First-principles data

TcP3 (space group P21/m) by r2SCAN → magnetic moment 0.00 μB/formula unit